compound & functional & interfacial distance [Å] \\
\hline
film of Ag (111) on wolframite-structured MgWO4 (010) & r2SCAN+rVV10 & 2.60 \\